tetragonal Ni10Si2Tb (P4/nmm, tetragonal)
functional: r²SCAN
unscreened plasma energy of free electrons: 2.90 eV
least unscreened plasma energy over polarisations: 2.65 eV
lowest plasmon: 15.79 eV
plasmonic quality −ε1/ε2 at 633 nm: 0.21
sunlight absorbed by an opaque piece: 36 %
daylight through a 10 nm film: 20 %

Sc4Pd2AgZn (R-3m)
functional: r²SCAN
unscreened plasma energy of free electrons: 4.80 eV
least unscreened plasma energy over polarisations: 4.60 eV
lowest plasmon: 12.14 eV
plasmonic quality −ε1/ε2 at 633 nm: 0.56
sunlight absorbed by an opaque piece: 40 %
daylight through a 10 nm film: 58 %

rhombohedral KN2Pu (R-3m, rhombohedral)
functional: r²SCAN
unscreened plasma energy of free electrons: 2.20 eV
least unscreened plasma energy over polarisations: 0.07 eV
lowest plasmon: 11.21 eV
sunlight absorbed by an opaque piece: 69 %
daylight through a 10 nm film: 75 %
width of hyperbolic range: 0.20 eV

tetragonal Au4Ho (I4/m, tetragonal)
functional: r²SCAN
unscreened plasma energy of free electrons: 5.05 eV
lowest plasmon: 11.58 eV
plasmonic quality −ε1/ε2 at 633 nm: 0.30
sunlight absorbed by an opaque piece: 40 %
daylight through a 10 nm film: 23 %
width of hyperbolic range: 0.00 eV

orthorhombic B6Ti5 (Cmmm, orthorhombic)
functional: r²SCAN
unscreened plasma energy of free electrons: 3.95 eV
least unscreened plasma energy over polarisations: 2.65 eV
lowest plasmon: 21.55 eV
sunlight absorbed by an opaque piece: 48 %
daylight through a 10 nm film: 26 %
width of hyperbolic range: 0.00 eV

Ti2Ir6B (P4/mmm)
functional: r²SCAN
unscreened plasma energy of free electrons: 4.27 eV
least unscreened plasma energy over polarisations: 3.45 eV
sunlight absorbed by an opaque piece: 42 %
daylight through a 10 nm film: 8 %
width of hyperbolic range: 0.00 eV
mean interband ε2 from 800 to 2500 nm: 22

hexagonal HoNiP (P63/mmc, hexagonal)
functional: r²SCAN
unscreened plasma energy of free electrons: 3.64 eV
least unscreened plasma energy over polarisations: 3.15 eV
lowest plasmon: 17.68 eV
plasmonic quality −ε1/ε2 at 633 nm: 0.13
sunlight absorbed by an opaque piece: 54 %
daylight through a 10 nm film: 42 %

Zn5GaAl2 (Immm)
functional: r²SCAN
unscreened plasma energy of free electrons: 9.30 eV
least unscreened plasma energy over polarisations: 8.12 eV
lowest plasmon: 13.35 eV
plasmonic quality −ε1/ε2 at 633 nm: 2.2
sunlight absorbed by an opaque piece: 11 %
daylight through a 10 nm film: 10 %

orthorhombic Ga3HfIr2NiZr2 (Amm2, orthorhombic)
functional: r²SCAN
unscreened plasma energy of free electrons: 2.12 eV
least unscreened plasma energy over polarisations: 0.95 eV
lowest plasmon: 17.22 eV
sunlight absorbed by an opaque piece: 46 %
daylight through a 10 nm film: 22 %
width of hyperbolic range: 0.00 eV

orthorhombic RhRu3 (Pmmn, orthorhombic)
functional: r²SCAN
unscreened plasma energy of free electrons: 7.33 eV
least unscreened plasma energy over polarisations: 6.97 eV
lowest plasmon: 10.33 eV
plasmonic quality −ε1/ε2 at 633 nm: 0.04
sunlight absorbed by an opaque piece: 26 %
daylight through a 10 nm film: 6 %

rhombohedral Co3Sc2Zn (R-3m, rhombohedral)
functional: r²SCAN
unscreened plasma energy of free electrons: 4.25 eV
least unscreened plasma energy over polarisations: 3.78 eV
lowest plasmon: 13.94 eV
plasmonic quality −ε1/ε2 at 633 nm: 0.13
sunlight absorbed by an opaque piece: 40 %
daylight through a 10 nm film: 24 %

tetragonal GeMg3Rh4 (I4/mmm, tetragonal)
functional: r²SCAN
unscreened plasma energy of free electrons: 5.72 eV
least unscreened plasma energy over polarisations: 5.49 eV
lowest plasmon: 17.91 eV
plasmonic quality −ε1/ε2 at 633 nm: 0.09
sunlight absorbed by an opaque piece: 41 %
daylight through a 10 nm film: 27 %

monoclinic As2La3Pt4 (C2/m, monoclinic)
functional: r²SCAN
unscreened plasma energy of free electrons: 3.11 eV
least unscreened plasma energy over polarisations: 1.16 eV
lowest plasmon: 13.46 eV
sunlight absorbed by an opaque piece: 50 %
daylight through a 10 nm film: 31 %
width of hyperbolic range: 0.17 eV

tetragonal CuNi2Sc2 (P4/mbm, tetragonal)
functional: r²SCAN
unscreened plasma energy of free electrons: 4.14 eV
least unscreened plasma energy over polarisations: 4.04 eV
lowest plasmon: 13.01 eV
plasmonic quality −ε1/ε2 at 633 nm: 0.26
sunlight absorbed by an opaque piece: 37 %
daylight through a 10 nm film: 24 %

orthorhombic PPd2 (Pnma, orthorhombic)
functional: r²SCAN
unscreened plasma energy of free electrons: 3.96 eV
least unscreened plasma energy over polarisations: 3.83 eV
lowest plasmon: 18.61 eV
plasmonic quality −ε1/ε2 at 633 nm: 0.16
sunlight absorbed by an opaque piece: 43 %
daylight through a 10 nm film: 27 %

tetragonal GeZnZr (P4/nmm, tetragonal)
functional: r²SCAN
unscreened plasma energy of free electrons: 3.24 eV
least unscreened plasma energy over polarisations: 2.95 eV
lowest plasmon: 16.87 eV
sunlight absorbed by an opaque piece: 47 %
daylight through a 10 nm film: 21 %
width of hyperbolic range: 0.00 eV

tetragonal LaSnTa (P4/nmm, tetragonal)
functional: r²SCAN
unscreened plasma energy of free electrons: 3.14 eV
least unscreened plasma energy over polarisations: 1.57 eV
lowest plasmon: 14.35 eV
sunlight absorbed by an opaque piece: 51 %
daylight through a 10 nm film: 23 %
width of hyperbolic range: 0.00 eV

Y4Pd3Al16 (P4/mmm)
functional: r²SCAN
unscreened plasma energy of free electrons: 3.07 eV
least unscreened plasma energy over polarisations: 1.94 eV
lowest plasmon: 15.41 eV
sunlight absorbed by an opaque piece: 42 %
daylight through a 10 nm film: 16 %
width of hyperbolic range: 0.00 eV

tetragonal PTa3 (P42/n, tetragonal)
functional: r²SCAN
unscreened plasma energy of free electrons: 2.25 eV
least unscreened plasma energy over polarisations: 2.19 eV
lowest plasmon: 22.43 eV
sunlight absorbed by an opaque piece: 42 %
daylight through a 10 nm film: 19 %
width of hyperbolic range: 0.00 eV

orthorhombic Co3Rh (Pmm2, orthorhombic)
functional: r²SCAN
unscreened plasma energy of free electrons: 5.45 eV
least unscreened plasma energy over polarisations: 5.23 eV
plasmonic quality −ε1/ε2 at 633 nm: 0.27
sunlight absorbed by an opaque piece: 32 %
daylight through a 10 nm film: 13 %
width of hyperbolic range: 0.00 eV

hexagonal Ge3La2Rh (P6/mmm, hexagonal)
functional: r²SCAN
unscreened plasma energy of free electrons: 2.74 eV
least unscreened plasma energy over polarisations: 2.50 eV
lowest plasmon: 13.36 eV
sunlight absorbed by an opaque piece: 50 %
daylight through a 10 nm film: 26 %
width of hyperbolic range: 0.00 eV

Ca2IrInN (P4/mmm)
functional: r²SCAN
unscreened plasma energy of free electrons: 5.64 eV
least unscreened plasma energy over polarisations: 5.29 eV
lowest plasmon: 8.65 eV
plasmonic quality −ε1/ε2 at 633 nm: 0.75
sunlight absorbed by an opaque piece: 36 %
daylight through a 10 nm film: 39 %

monoclinic AgBa2Ge (P21/m, monoclinic)
functional: r²SCAN
unscreened plasma energy of free electrons: 2.10 eV
least unscreened plasma energy over polarisations: 1.56 eV
lowest plasmon: 8.45 eV
sunlight absorbed by an opaque piece: 56 %
daylight through a 10 nm film: 38 %
width of hyperbolic range: 0.00 eV

hexagonal ScSrZn4 (P6/mmm, hexagonal)
functional: r²SCAN
unscreened plasma energy of free electrons: 3.93 eV
least unscreened plasma energy over polarisations: 2.47 eV
lowest plasmon: 11.57 eV
plasmonic quality −ε1/ε2 at 633 nm: 0.30
sunlight absorbed by an opaque piece: 44 %
daylight through a 10 nm film: 32 %